Simulation summary

Within r²SCAN, tetragonal Fe₄Pt₅Ga (space group P4/mmm, #123) is found to have an E_f of -0.38 eV/atom.
Within r²SCAN, orthorhombic La₃Ga₃Al₂ (space group Cmcm, #63) is found to have an E_f of -0.65 eV/atom.